Calculated properties

Within PBEsol, ZrSiN₂O [Cc, no. 9] is found to have a lowest optical phonon at the zone centre (negative if imaginary) of 119.2 cm⁻¹, a mean electronic relative permittivity of 4.402, a mean linear thermal expansion coefficient at 300 K of -1.132 10⁻⁶/K, a mean Grüneisen parameter at 300 K of -0.236, a heat capacity at constant pressure at 300 K of 82.85 J/(mol K) and an entropy at 298.15 K of 78.95 J/(mol K).